Computed values

At the r²SCAN level, TaNbGeSi₃ (space group P4mm, no. 99) shows a density of 7.96 g/cm³, an energy above competing phases of 121 meV/atom, a cohesive energy of 5.72 eV/atom and a states at Fermi level of 0.27 per eV per atom. According to r²SCAN, CdIn₂GeN₄ (space group Pmn2₁, no. 31) has a density of 6.81 g/cm³, an energy above competing phases of -3 meV/atom and a cohesive energy of 3.72 eV/atom. According to r2SCAN+rVV10, melt-quenched amorphous silicon strontium zirconium oxynitride (Si₀.₅Sr₀.₃₂Zr₀.₁₈O₀.₉₂₉N₀.₅) (remark: a learned potential made the glass) has a density of 3.928 g/cm³, a Young's modulus of 93.929 GPa, a mean coordination of the cations of 5.254, a mean bond length of 2.183 Å and a formation energy of -2.537 eV/atom. According to GGA-PBEsol, C14 ZrAl₂ (space group P6₃/mmc, no. 194) has a density of 4.64 g/cm³ and a states at Fermi level of 0.36 per eV per atom. In experiments on ZrAl2 (P63/mmc), the density is 4.561 g/cm³ (X-ray density).